| formula | space group | case | functional | remark | result |
|---|---|---|---|---|---|
| KGdCl4 | P-1 | - | HSE06 | - | theoretical smallest direct gap 5.85 eV |
| AgHg2GaTe4 | I-42m | - | HSE06 | - | theoretical smallest direct gap 0.61 eV |
| Cs2VS3 | Cmcm | - | HSE06 | - | theoretical smallest direct gap 2.02 eV |
| Te₃ThTl₂ | C2/m, no. 12 | - | HSE06 | - | theoretical smallest direct gap 2.18 eV; theoretical E_g^SOC 1.60 eV |
| K3HoY2Se6 | C2/m | - | HSE06 | 4f levels left out | theoretical smallest direct gap 3.29 eV |
| Sm6MoO12 | R-3 | - | HSE06 | 4f levels left out | theoretical smallest direct gap 3.56 eV |
| Np₃O₁₂PtRb₂ | R-3m, no. 166 | - | HSE06 | - | theoretical smallest direct gap 2.57 eV |
| B₃KO₉Zn₄ | P2/c, no. 13 | structure relaxed at the r²SCAN level | G0W0 from r2SCAN | - | theoretical smallest direct gap 5.97 eV |
| AuGe₁₂P₃Si₁₆ | P1, no. 1 | - | r2SCAN | - | theoretical smallest direct gap 0.28 eV; theoretical E_g^SOC 0.11 eV |
| Hf₂O₆Ti | P2₁/c, no. 14 | - | HSE06 | - | theoretical smallest direct gap 4.37 eV |
| Lu₂Te₃ | Fddd, no. 70 | - | HSE06 | - | theoretical smallest direct gap 1.23 eV |
| F₆KRb₂Tl₃ | C2/m, no. 12 | - | HSE06 | - | theoretical smallest direct gap 4.71 eV; theoretical E_g^SOC 4.45 eV; theoretical SOC-corrected minimum direct gap 4.52 eV |